Computed values

formula	space group	case	theory	result
Cs2NaCaBr5	Cmc21	-	r²SCAN+rVV10 shifted to the HSE06 gap	refractive index n (λ → ∞) 1.70; high-frequency dielectric constant 2.89; index of refraction n for 589 nm light 1.73; Δn(λ → ∞) 0.018; birefringence (λ = 589 nm) 0.020; Abbe number (ν$_d$) 36
monoclinic Sn$_3$Se$_2$S$_2$	C2/m	at 300 K	r²SCAN+rVV10	κ$_{lat}$ 1.4 W/m-K; phonon thermal conductivity of the isotopically pure crystal 1.5 W/m-K; lattice thermal conductivity of a polycrystal with 100 nm grains 1.1 W/m-K; lattice thermal diffusivity α$_L$ 0.94 mm²/s; C$_V$ per unit volume 1.54 MJ/(m³ K); heat-capacity-weighted mean anharmonic linewidth relative to frequency (%) 3.8
monoclinic La$_8$Ru$_3$Ir$_2$	C2/m	-	DFT (r2SCAN)	La 5d PDOS at E$_F$ (states/eV/La atom) 0.31; La 4f PDOS at E$_F$ (states/eV/La atom) 0.030; Ru 4d PDOS at E$_F$ (states/eV/Ru atom) 0.17; Ir 5d PDOS at E$_F$ (states/eV/Ir atom) 0.081
rhombohedral Cu$_6$Zn$_8$Si	R$\bar{3}$	-	DFT (r2SCAN)	width of the energy range where the principal components of Re ε differ in sign 0.00 eV; ⟨ε$_2$^inter⟩ (800–2500 nm) 41
CaZnSn	Pnma	-	DFT (r2SCAN)	worst-axis resistivity scaling figure of merit ρ$_0$ × λ 65.1 ×10⁻¹⁶ Ω m²
monoclinic Sc$_6$O$_5$	C2/m	(021) surface	DFT (r2SCAN)	work function Φ 3.12 eV
TaNbGe2Si2	C2/m	-	r²SCAN+SOC	mean density of states in a window of roughly ±0.2 eV centred on E$_F$ 0.272 states/eV per atom
tetragonal GeSi$_2$	I4$_1$/amd	+1% uniaxial strain along [100]	DFT (PBEsol)	ΔE vs. the undeformed cell 0.928 meV atom⁻¹; uniaxial stress (tension positive) 1.472 GPa